First-principles data

We ran HSE06 with spin–orbit coupling on electron transport in Li4Ca(BO3)2 in Pnnm, No. 58 and found that its highest power factor over relaxation time (300 K) is 3.5 ×10¹⁰ W/(m K² s), its highest power factor over relaxation time (600 K) is 9.8 ×10¹⁰ W/(m K² s) and its highest power factor over relaxation time (900 K) is 18 ×10¹⁰ W/(m K² s). When Ca8La8MnFe8Ta7O48 in P1 is calculated with r2SCAN+U, the formation energy is -3.11 eV/atom. We ran r²SCAN on RhPt2Zn in Cmmm, No. 65 (remark: metallic, and in good metals electrons carry most of the heat) and found that its bulk over shear modulus is 2.37, its longitudinal sound speed is 4.82 km/s, its transverse sound speed is 2.51 km/s, its mean sound speed is 2.80 km/s, its Debye temperature is 343 K and its minimum lattice thermal conductivity is 0.93 W/(m K). When ordered GaAs0.75P0.25 in P-43m, No. 215 is calculated with PET-OMAD-S (machine-learned potential), the volume is 22.0 Å³/atom. We ran HSE06 on substitutional carbon on the oxygen site (C(O)) in Sc6WO12 in R-3, No. 148 (18f (0.02, 0.18, 0.88)) (remark: further charges may be stable) and found that its transition level above valence band (+4/0) is 2.87 eV, its transition level below conduction band (+4/0) is 1.79 eV, its transition level above valence band (0/-2) is 3.07 eV and its transition level below conduction band (0/-2) is 1.59 eV. When Cu2GaAlS4 in I-4, No. 82 is calculated with Meep, on r2SCAN with the gap of HSE06, the wire-grid extinction ratio at 193 nm is 35.6 dB and the wire-grid transmittance at 193 nm is 22 %. We ran r²SCAN on Rb2(NH3)2C2 in C2/m, No. 12 (remark: without LO-TO splitting) and found that its highest zone-center phonon is 3310 cm-1. When Mg2RuH6 in Fm-3m, No. 225 is calculated with r²SCAN (remark: doubtful), the hole mass (harmonic mean over directions) is 6.905 m_e. We ran r2SCAN+rVV10 on GaSe2 in P-1, No. 2 and found that its shear modulus is 12.4 GPa, its Young's modulus is 31.4 GPa, its Poisson ratio is 0.26, its density is 4.93 g/cm³, its hydrostatic bulk modulus is 17.1 GPa and its universal anisotropy index is 6.1. We ran r2SCAN+rVV10 on CsCeNiS3 in Cmcm, No. 63 and found that its Neel temperature is 26 K, its mean field temperature is 51 K, its Curie Weiss temperature is 29 K, its magnon bandwidth is 43 meV and its fastest magnon speed is 8.6 km/s. We ran PBEsol+D3 on ordered Mg0.5Hg0.5Te in Pmn21, No. 31 (+1.5% axial strain along [010] at fixed cross-section) and found that its hole mass (harmonic mean over directions) is 0.180 m_e. When Np2PuS6 in Immm, No. 71 is calculated with r²SCAN, the site moments (Np) is 2.95 μB and the site moments (Pu) is 4.11 μB. We ran r²SCAN on Sn2Ge3S2Se3 in R3m, No. 160 (under 0.5 GPa pressure) (remark: doubtful: the gap is so narrow that the bands may be crossed or inverted) and found that its calculated band gap is 0.13 eV. When YSnF7 in P21/c, No. 14 is calculated with r²SCAN, the percent change of axes for 1 percent of volume (a) is 0.31, the percent change of axes for 1 percent of volume (b) is 0.54 and the percent change of axes for 1 percent of volume (c) is 0.14. When Re2P in Pnma, No. 62 is calculated with vdW-DF-cx, the isotropic shear modulus is 195 GPa, the isotropic Young's modulus is 486 GPa, the isotropic Poisson's ratio is 0.246, the elastic constant C11 is 664 GPa, the elastic constant C12 is 216 GPa and the elastic constant C13 is 204 GPa. We ran r²SCAN on Ca4IrSn8 in Pmm2, No. 25 and found that its absorption of a small sphere in water (400 to 700 nm) is 21 μm²/μm³ and its absorption of a small sphere in water (700 to 1350 nm) is 4.1 μm²/μm³.